First-principles data

Compound  Symmetry  Case  Functional  Remark  Result  experiment
monoclinic GaZnAgTe₃  Cm  Li(Zn)  r2SCAN+rVV10 with HSE06 band edges  -  ε(0/-) − E_v 0.03 eV; E_c − ε(0/-) 0.94 eV  -
tetragonal Ga₂CuAgSe₄  I-4  V(Cu)  DD-RSH-CAM  -  ε(0/-) − E_v 0.05 eV; E_c − ε(0/-) 1.77 eV  -
orthorhombic In₂AgSbTe₂  Cmc2₁  F(Te)  HSE06  further charges may be stable  ε(+/-) − E_v 0.09 eV; E_c − ε(+/-) 0.38 eV  -
orthorhombic In₂Ca₃As₄  Pnnm  V(As), Wyckoff position 4g (0.26, 0.57, 0)  r2SCAN+rVV10 with HSE06 band edges  -  ε(+/0) − E_v 0.37 eV; E_c − ε(+/0) 0.50 eV; ε(0/-) − E_v 0.55 eV; E_c − ε(0/-) 0.33 eV  -
rhombohedral Al₄CdSb₄S  R3m  Si(Al), Wyckoff position 3a (0, 0, 0.6)  HSE06  -  ε(+/0) − E_v 1.32 eV; E_c − ε(+/0) 0.02 eV  -
tetragonal CuCaN  P4₂/mmc  O(N)  r2SCAN with HSE06 band edges  further charges may be stable  ε(+/0) − E_v 1.37 eV; E_c − ε(+/0) 0.01 eV  -
Cu2ZnGeSe2S2  Pmn21  Mg on Cu's site  HSE06  further charges may be stable  ε(+/0) − E_v 1.44 eV; E_c − ε(+/0) 0.02 eV  -
alpha-PbO2-type SnO₂  -  Cl(O)  r2SCAN with HSE06 band edges  further charges may be stable  ε(+/0) − E_v 3.11 eV; E_c − ε(+/0) 0.02 eV  SnO2 (rutile, P42/mnm): defect level below the conduction band 0.12 eV (for Cl, donor)